DFT results

Crystal & Symmetry & Method & Result \\
\hline
Y$_3$Ni$_3$Al & No. 63 & r2SCAN & mean Bader basin volume V$_{Bader}$ of Y 16.8 Å3; mean Bader basin volume V$_{Bader}$ of Ni 22.7 Å3; mean Bader basin volume V$_{Bader}$ of Al 15.6 Å3 \\
Ti4C3S & P63/mmc & r2SCAN & mean Bader basin volume V$_{Bader}$ of Ti 8.2 Å3; mean Bader basin volume V$_{Bader}$ of C 13.0 Å3; mean Bader basin volume V$_{Bader}$ of S 18.5 Å3 \\
Pd$_4$Cu$_3$Te & No. 69 & r2SCAN & mean Bader basin volume V$_{Bader}$ of Pd 15.9 Å3; mean Bader basin volume V$_{Bader}$ of Cu 11.6 Å3; mean Bader basin volume V$_{Bader}$ of Te 18.0 Å3 \\
Nb$_3$Rh$_2$Au & No. 123 & r2SCAN & mean Bader basin volume V$_{Bader}$ of Nb 14.0 Å3; mean Bader basin volume V$_{Bader}$ of Rh 17.6 Å3; mean Bader basin volume V$_{Bader}$ of Au 20.2 Å3 \\
V$_3$MnAl$_2$ & No. 99 & r2SCAN & mean Bader basin volume V$_{Bader}$ of V 13.5 Å3; mean Bader basin volume V$_{Bader}$ of Mn 16.2 Å3; mean Bader basin volume V$_{Bader}$ of Al 14.4 Å3 \\
Li$_2$Ga$_2$GeS$_6$ & No. 43 & r2SCAN & mean Bader basin volume V$_{Bader}$ of Li 4.5 Å3; mean Bader basin volume V$_{Bader}$ of Ga 12.0 Å3; mean Bader basin volume V$_{Bader}$ of Ge 12.7 Å3; mean Bader basin volume V$_{Bader}$ of S 32.3 Å3 \\
Ca2FeAl2HSi4BO16 & P-1 & r2SCAN+U & mean Bader basin volume V$_{Bader}$ of O 14.3 Å3 \\
ordered La$_3$Mg$_{0.5}$Zn$_{1.5}$ & No. 11 & r2SCAN & mean Bader basin volume V$_{Bader}$ of La 29.1 Å3; mean Bader basin volume V$_{Bader}$ of Mg 29.9 Å3; mean Bader basin volume V$_{Bader}$ of Zn 28.5 Å3 \\
Ba2ZnSnSe5 & Cmc21 & r2SCAN+rVV10 & mean Bader basin volume V$_{Bader}$ of Ba 26.8 Å3; mean Bader basin volume V$_{Bader}$ of Zn 15.0 Å3; mean Bader basin volume V$_{Bader}$ of Sn 17.7 Å3; mean Bader basin volume V$_{Bader}$ of Se 33.9 Å3 \\
NbV$_3$W & No. 12 & r2SCAN & mean Bader basin volume V$_{Bader}$ of Nb 16.9 Å3; mean Bader basin volume V$_{Bader}$ of V 12.1 Å3; mean Bader basin volume V$_{Bader}$ of W 20.8 Å3 \\
Ag$_3$PaCl$_8$ & No. 21 & r2SCAN+rVV10 & mean Bader basin volume V$_{Bader}$ of Ag 19.8 Å3; mean Bader basin volume V$_{Bader}$ of Pa 17.7 Å3; mean Bader basin volume V$_{Bader}$ of Cl 30.0 Å3 \\
NaH$_2$PO$_4$·H$_2$O & No. 33 & r2SCAN & mean Bader basin volume V$_{Bader}$ of Na 8.8 Å3; mean Bader basin volume V$_{Bader}$ of H 1.7 Å3; mean Bader basin volume V$_{Bader}$ of P 2.9 Å3; mean Bader basin volume V$_{Bader}$ of O 17.9 Å3 \\
Sc$_6$Pd$_5$In & No. 71 & r2SCAN & mean Bader basin volume V$_{Bader}$ of Sc 11.2 Å3; mean Bader basin volume V$_{Bader}$ of Pd 25.9 Å3; mean Bader basin volume V$_{Bader}$ of In 26.0 Å3 \\
InSn$_2$Bi & No. 123 & r2SCAN+rVV10 & mean Bader basin volume V$_{Bader}$ of In 25.3 Å3; mean Bader basin volume V$_{Bader}$ of Sn 27.8 Å3; mean Bader basin volume V$_{Bader}$ of Bi 30.8 Å3 \\
bismuth pentafluoride & No. 15 & r2SCAN+rVV10 & mean Bader basin volume V$_{Bader}$ of Bi 11.9 Å3; mean Bader basin volume V$_{Bader}$ of F 14.7 Å3 \\
LaIrPtGa$_2$ & No. 129 & r2SCAN & mean Bader basin volume V$_{Bader}$ of La 20.8 Å3; mean Bader basin volume V$_{Bader}$ of Ir 21.9 Å3; mean Bader basin volume V$_{Bader}$ of Pt 25.7 Å3; mean Bader basin volume V$_{Bader}$ of Ga 13.7 Å3 \\
calcium metagermanate & No. 15 & r2SCAN & mean Bader basin volume V$_{Bader}$ of Ca 12.2 Å3; mean Bader basin volume V$_{Bader}$ of Ge 8.7 Å3; mean Bader basin volume V$_{Bader}$ of O 16.5 Å3 \\
TaVSn & No. 63 & r2SCAN & mean Bader basin volume V$_{Bader}$ of Ta 18.1 Å3; mean Bader basin volume V$_{Bader}$ of V 13.0 Å3; mean Bader basin volume V$_{Bader}$ of Sn 22.1 Å3 \\
Mo2Rh5Pt & Amm2 & r2SCAN & mean Bader basin volume V$_{Bader}$ of Mo 12.5 Å3; mean Bader basin volume V$_{Bader}$ of Rh 14.4 Å3; mean Bader basin volume V$_{Bader}$ of Pt 16.5 Å3 \\
Ti$_4$Bi$_2$P & No. 140 & r2SCAN & mean Bader basin volume V$_{Bader}$ of Ti 12.2 Å3; mean Bader basin volume V$_{Bader}$ of Bi 33.3 Å3; mean Bader basin volume V$_{Bader}$ of P 17.8 Å3 \\
TlAlF4 & I4/mcm & r2SCAN & mean Bader basin volume V$_{Bader}$ of Tl 26.4 Å3; mean Bader basin volume V$_{Bader}$ of Al 3.0 Å3; mean Bader basin volume V$_{Bader}$ of F 13.2 Å3 \\
Hf$_3$Fe$_2$Zn & No. 123 & r2SCAN & mean Bader basin volume V$_{Bader}$ of Hf 14.8 Å3; mean Bader basin volume V$_{Bader}$ of Fe 17.7 Å3; mean Bader basin volume V$_{Bader}$ of Zn 18.7 Å3 \\
neodymium formate & No. 160 & r2SCAN & mean Bader basin volume V$_{Bader}$ of Nd 16.2 Å3; mean Bader basin volume V$_{Bader}$ of H 4.6 Å3; mean Bader basin volume V$_{Bader}$ of C 5.9 Å3; mean Bader basin volume V$_{Bader}$ of O 14.1 Å3 \\
Rb5AuH4 & C2/m & r2SCAN+rVV10 & mean Bader basin volume V$_{Bader}$ of Rb 31.5 Å3; mean Bader basin volume V$_{Bader}$ of Au 47.2 Å3; mean Bader basin volume V$_{Bader}$ of H 22.1 Å3 \\